1. rutile O2Ti, interstitial Ti (Ti_{i}): r²SCAN with HSE06 band edges (remark: further charges may be stable) zero-phonon energy for hole capture at a centre of charge +3 2.72 eV, lattice reorganization energy λ (h⁺ capture, initial q = +3) 0.56 eV, mean phonon energy Eph for capture of a hole by the +3 charge state 81 meV, lower bound on the Huang–Rhys factor S for hole capture in charge state +3 7.0, classical activation energy for non-radiative capture of a hole by the defect with charge +3 2.07 eV, peak photon energy emitted if hole capture by the +3 charge state is radiative 2.16 eV
2. gamma-Ca2O4Si, interstitial O (O_{i}): r²SCAN with HSE06 band edges zero-phonon line for electron capture in charge state 0 3.33 eV, reorganization energy for electron capture by the q = 0 defect 3.68 eV
3. SrCa4O5 (C2/m), Li on Ca's site, site 4i at 0.4 0 0.6: r²SCAN with HSE06 band edges zero-phonon line for electron capture in charge state 0 4.28 eV, reorganization energy for electron capture by the q = 0 defect 1.02 eV, avg. phonon energy (e⁻ capture at q = 0) 47 meV, Huang–Rhys factor (lower bound) for electron capture in the 0 charge state 21.5, classical barrier for nonradiative electron capture in the 0 charge state 2.59 eV, emission maximum assuming radiative electron capture by a center of charge 0 3.26 eV
4. ZnRh2Se4 (Fd-3m), Se vacancy: r²SCAN with HSE06 band edges zero-phonon line for electron capture in charge state +1 0.79 eV, reorganization energy for electron capture by the q = +1 defect 0.13 eV, emission maximum assuming radiative electron capture by a center of charge +1 0.66 eV, FWHM at room temperature of the luminescence from electron capture by a centre of charge +1 0.20 eV
5. Sr2MgMoO6 (I4/m), interstitial H: r²SCAN with HSE06 band edges (remark: further charges may be stable) zero-phonon energy for hole capture at a centre of charge 0 2.83 eV, lattice reorganization energy λ (h⁺ capture, initial q = 0) 0.87 eV, mean phonon energy Eph for capture of a hole by the 0 charge state 76 meV, lower bound on the Huang–Rhys factor S for hole capture in charge state 0 11.5, classical activation energy for non-radiative capture of a hole by the defect with charge 0 1.10 eV, peak photon energy emitted if hole capture by the 0 charge state is radiative 1.96 eV
6. strontium terbium aluminum selenide (Sr2TbAlSe5) (Cmc2_1, #36), Li-on-Sr substitution (LiSr), Wyckoff position 4a (0, 0.12, 0): r²SCAN+rVV10 with HSE06 band edges zero-phonon line for electron capture in charge state 0 1.98 eV, reorganization energy for electron capture by the q = 0 defect 0.46 eV, avg. phonon energy (e⁻ capture at q = 0) 21 meV, Huang–Rhys factor (lower bound) for electron capture in the 0 charge state 22.2, classical barrier for nonradiative electron capture in the 0 charge state 1.24 eV, emission maximum assuming radiative electron capture by a center of charge 0 1.51 eV
7. magnesium chromium oxide (MgCrO4) (Cmcm, #63), O vacancy (VO), frac. coords [0, 0.25, 0.04], Wyckoff symbol 8f: r²SCAN with HSE06 band edges (remark: further charges may be stable) zero-phonon line for electron capture in charge state +2 2.08 eV, reorganization energy for electron capture by the q = +2 defect 0.76 eV, classical barrier for nonradiative electron capture in the +2 charge state 0.57 eV, emission maximum assuming radiative electron capture by a center of charge +2 1.31 eV
8. AgVO3·H2O (Pnma), Sr on Ag's site: r²SCAN+rVV10 with HSE06 band edges zero-phonon energy for hole capture at a centre of charge 0 2.25 eV, lattice reorganization energy λ (h⁺ capture, initial q = 0) 0.49 eV, mean phonon energy Eph for capture of a hole by the 0 charge state 109 meV, classical activation energy for non-radiative capture of a hole by the defect with charge 0 1.56 eV, peak photon energy emitted if hole capture by the 0 charge state is radiative 1.76 eV, photoluminescence linewidth at room temperature for recombination of a valence-band hole with the defect in charge state 0 0.55 eV
9. thallium platinum selenide (TlPt2Se3) (P-3m1, #164), F-on-Se substitution (FSe): r²SCAN with HSE06 band edges zero-phonon line for electron capture in charge state +1 0.70 eV, reorganization energy for electron capture by the q = +1 defect 0.15 eV, avg. phonon energy (e⁻ capture at q = +1) 18 meV, Huang–Rhys factor (lower bound) for electron capture in the +1 charge state 8.2, classical barrier for nonradiative electron capture in the +1 charge state 0.50 eV, emission maximum assuming radiative electron capture by a center of charge +1 0.55 eV
10. chalcopyrite As2BeSn, interstitial H atom (H_{i}): r²SCAN with HSE06 band edges zero-phonon line for electron capture in charge state 0 0.85 eV, reorganization energy for electron capture by the q = 0 defect 0.25 eV, avg. phonon energy (e⁻ capture at q = 0) 103 meV, classical barrier for nonradiative electron capture in the 0 charge state 0.37 eV, emission maximum assuming radiative electron capture by a center of charge 0 0.60 eV, FWHM at room temperature of the luminescence from electron capture by a centre of charge 0 0.39 eV
11. 15R-CSi, Ni-on-Si substitution (NiSi), Wyckoff position 3a (0, 0, 0): r²SCAN with HSE06 band edges zero-phonon line for electron capture in charge state 0 1.51 eV, reorganization energy for electron capture by the q = 0 defect 0.27 eV, avg. phonon energy (e⁻ capture at q = 0) 86 meV, Huang–Rhys factor (lower bound) for electron capture in the 0 charge state 3.1, classical barrier for nonradiative electron capture in the 0 charge state 1.40 eV, emission maximum assuming radiative electron capture by a center of charge 0 1.23 eV
12. Cd5S4Se (R3m, #160), Fe-on-Cd substitution (FeCd), Wyckoff position 3a (0, 0, 0): r²SCAN+rVV10 with HSE06 band edges zero-phonon energy for hole capture at a centre of charge 0 0.90 eV, lattice reorganization energy λ (h⁺ capture, initial q = 0) 0.25 eV, mean phonon energy Eph for capture of a hole by the 0 charge state 27 meV, lower bound on the Huang–Rhys factor S for hole capture in charge state 0 9.0, classical activation energy for non-radiative capture of a hole by the defect with charge 0 0.44 eV, peak photon energy emitted if hole capture by the 0 charge state is radiative 0.66 eV